When tetragonal GdAg16Al7B8O32 in I-4, #82 is calculated with HSE06 hybrid DFT, the calculated energy band gap is 1.80 eV.